DFT results

Na2BrCl (P4/mmm); rSCAN; cell volume 96.59 Å³; number of atoms in the cell 4; volume per atom 24.15 Å³
CaLu2Co9 (R-3m); r2SCAN meta-GGA; unit cell volume (hexagonal axes, 36 atoms) 514.8 Å³
diamond-cubic Ge (Fd-3m); DFT (PBE); unit cell volume (8 atoms) 191.3 Å³; volume per atom 23.91 Å³
Pb2SeF2 (P-3m1); r2SCAN+rVV10; volume of the conventional unit cell (Z = 1) 109.2 Å³; volume per atom 21.84 Å³
Hg4TeSe3 (P-43m); PET-OMAD-S (machine-learned potential); unit cell volume 242.1 Å³; number of atoms in the cell 8
RhSCl (P-3m1); r2SCAN+rVV10; unit-cell volume (6 atoms) 111.9 Å³; volume per atom 18.65 Å³
rhombohedral LaFeO3; AM05+U; volume of the conventional unit cell (hexagonal axes, Z = 6) 357.5 Å³
PtHg (P4/mmm); LAK; unit cell volume 38.22 Å³; number of atoms in the cell 2
BaBi2O4 (C2/m); r2SCAN meta-GGA; cell volume (Z = 4) 602.6 Å³; volume per atom 21.52 Å³
wurtzite MgO (P63mc); MACE-MPA-0+D3(BJ) (machine-learned potential); conventional cell volume 47.19 Å³; number of formula units Z 2
Ba3OSe2 (P-3m1); r2SCAN meta-GGA; cell volume V 184.3 Å³; number of atoms in the cell 6
ZrPd2Zn2 (P4/mbm); DFT (PBEsol); unit-cell volume 153.7 Å³; number of formula units Z 2; volume per atom 15.37 Å³
LaAuGe2 (R-3m); DFT-LDA; unit cell volume (hexagonal axes) 249.8 Å³; number of formula units Z 3; volume per atom 20.82 Å³
Cs3RbHg2Cl8 (P-3m1); r2SCAN+rVV10; unit cell volume 506.1 Å³; number of formula units Z 1
Mg5Au2P4 (P-42m); DFT (PBE); cell volume V (11 atoms) 225.7 Å³; volume per atom 20.52 Å³
tetragonal LaOCl (P4/nmm); PET-OMat-S (machine-learned potential); unit cell volume 119.1 Å³; number of atoms in the cell 6
Cs2PaF7 (C2/c); r2SCAN meta-GGA; unit cell volume (40 atoms) 738.1 Å³; volume per atom 18.45 Å³
ScMo5 (Cmmm); DFT (PBEsol); unit cell volume (12 atoms) 189.7 Å³
BaPb2Sb2 (R3m); r2SCAN+rVV10; unit cell volume (hexagonal axes) 555.8 Å³; number of atoms in the cell 15
YInN2 (C2/m); SevenNet-0 (machine-learned potential); volume of the conventional unit cell (Z = 6) 335.9 Å³
KFeF3 (I4/mcm); vdW-DF-C09; conventional cell volume 269.9 Å³; number of formula units Z 4
BaCa2LaIr (P4/mmm); r2SCAN meta-GGA; cell volume (5 atoms) 188.3 Å³; volume per atom 37.65 Å³
FrScPo2 (P6_3/mmc); r2SCAN+rVV10; cell volume 310.3 Å³; number of formula units Z 2
InGaTe (P3m1); r2SCAN meta-GGA; cell volume V (Z = 1) 82.59 Å³; volume per atom 27.53 Å³